{"compound": "In2SeS", "space_group": "P-3m1", "method": "DFT-LDA", "volume of the conventional unit cell (8 atoms) [Å³]": 214.0, "volume per atom [Å³]": 26.75}
{"compound": "Ga3Y2LaIn3", "space_group": "Amm2", "method": "r2SCAN meta-GGA", "volume of the conventional unit cell (Z = 2) [Å³]": 430.6}
{"compound": "Au3TaSe2Te2", "space_group": "Cmm2", "method": "PET-OMAD-S (machine-learned potential)", "volume of the conventional unit cell [Å³]": 462.0, "number of formula units Z": 2}
{"compound": "HgSrBaP2", "space_group": "Cmc21", "method": "r2SCAN meta-GGA", "volume of the conventional unit cell [Å³]": 571.6, "number of formula units Z": 4}
{"compound": "shandite (Pb2Ni3S2)", "method": "PET-OMat-S (machine-learned potential)", "volume of the conventional unit cell (hexagonal axes) [Å³]": 382.6, "number of atoms in the cell": 21, "volume per atom [Å³]": 18.22}
{"compound": "lead diselenide", "space_group": "I4/mcm", "method": "LAK", "volume of the conventional unit cell (Z = 4) [Å³]": 348.3}
{"compound": "Cd2Na3Cl7", "space_group": "R-3m", "method": "HSE06+D3", "volume of the conventional unit cell (hexagonal axes, Z = 3) [Å³]": 911.9}
{"compound": "Zr4InN2S", "space_group": "P-6m2", "method": "DFT-LDA", "volume of the conventional unit cell (8 atoms) [Å³]": 124.3}
{"compound": "cadmium telluride", "space_group": "Cmc21", "method": "DFT (PBE)", "volume of the conventional unit cell [Å³]": 287.2, "number of formula units Z": 4}
{"compound": "Cs2TlMg2F7", "space_group": "I4/mmm", "method": "r2SCAN meta-GGA", "volume of the conventional unit cell (24 atoms) [Å³]": 392.2}
{"compound": "PdNaAs", "space_group": "Cmcm", "method": "r2SCAN meta-GGA", "volume of the conventional unit cell (12 atoms) [Å³]": 231.1, "volume per atom [Å³]": 19.26}
{"compound": "double perovskite Ba2YBiO6", "space_group": "Fm-3m", "method": "DFT-LDA", "volume of the conventional unit cell [Å³]": 615.4, "number of formula units Z": 4, "volume per atom [Å³]": 15.38}
{"compound": "ZnPd5Zr", "space_group": "P4/mmm", "method": "r2SCAN meta-GGA", "volume of the conventional unit cell (Z = 1) [Å³]": 113.0}
{"compound": "Bi2AuY", "space_group": "P4/nmm", "method": "PET-OMat-S (machine-learned potential)", "volume of the conventional unit cell [Å³]": 213.2, "number of formula units Z": 2}
{"compound": "In2Ir", "space_group": "Fddd", "method": "r2SCAN meta-GGA", "volume of the conventional unit cell [Å³]": 959.0, "number of atoms in the cell": 48}
{"compound": "Mn4OF6", "space_group": "P42/nmc", "method": "r2SCAN meta-GGA", "volume of the conventional unit cell [Å³]": 261.6, "number of atoms in the cell": 22}
{"compound": "Ti2Hf2C", "space_group": "P-3m1", "method": "HSEsol", "volume of the conventional unit cell [Å³]": 83.33, "number of formula units Z": 1, "volume per atom [Å³]": 16.67}
{"compound": "HfGeO4", "space_group": "Cmmm", "method": "DFT-LDA", "volume of the conventional unit cell [Å³]": 128.8, "number of formula units Z": 2}
{"compound": "tetragonal perovskite barium titanium oxide", "method": "rev-vdW-DF2", "volume of the conventional unit cell (Z = 1) [Å³]": 66.18}
{"compound": "ThLi2Rb2O4", "space_group": "C2/m", "method": "DFT-LDA", "volume of the conventional unit cell (Z = 2) [Å³]": 290.8}
{"compound": "ZrTe4", "space_group": "P21/m", "method": "r2SCAN+rVV10", "volume of the conventional unit cell (Z = 4) [Å³]": 650.2}
{"compound": "Ru2Pd2GeSi", "space_group": "P-6m2", "method": "r2SCAN meta-GGA", "volume of the conventional unit cell [Å³]": 83.30, "number of formula units Z": 1}
{"compound": "Ga2NAs", "space_group": "R3m", "method": "DFT (PBEsol)", "volume of the conventional unit cell (hexagonal axes) [Å³]": 200.3, "number of formula units Z": 3}
{"compound": "RhZr2", "space_group": "Cmcm", "method": "r2SCAN meta-GGA", "volume of the conventional unit cell (12 atoms) [Å³]": 230.0}
{"compound": "ZnCu6O8", "space_group": "Fm-3m", "method": "r2SCAN meta-GGA", "volume of the conventional unit cell [Å³]": 732.0, "number of formula units Z": 4}
{"compound": "PdRu3Hf8", "space_group": "P4/mmm", "method": "HSE06 hybrid DFT", "volume of the conventional unit cell (Z = 1) [Å³]": 225.6, "volume per atom [Å³]": 18.80}
{"compound": "Ti2MoAu", "space_group": "Ama2", "method": "r2SCAN meta-GGA", "volume of the conventional unit cell (16 atoms) [Å³]": 258.5}
{"compound": "VLa3O6", "space_group": "Cmc21", "method": "r2SCAN+U", "volume of the conventional unit cell [Å³]": 640.4, "number of atoms in the cell": 40}
{"compound": "AlCu2LaMg", "space_group": "I-4m2", "method": "optB88-vdW", "volume of the conventional unit cell (10 atoms) [Å³]": 199.1, "volume per atom [Å³]": 19.91}
{"compound": "Mo3WS6Se2", "space_group": "Pm", "method": "GFN1-xTB (tight binding)", "remark": "doubtful: it relaxed to a cell whose proportions differ from the given one's by over 8%", "volume of the conventional unit cell [Å³]": 216.1, "number of atoms in the cell": 12, "volume per atom [Å³]": 18.01}
{"compound": "Bi4Te4SeS", "space_group": "P2/m", "method": "r2SCAN+D4", "volume of the conventional unit cell (10 atoms) [Å³]": 327.0}
{"compound": "Rb3Sb2I6Br3", "space_group": "P-3m1", "method": "r2SCAN+rVV10", "volume of the conventional unit cell [Å³]": 580.0, "number of atoms in the cell": 14, "volume per atom [Å³]": 41.43}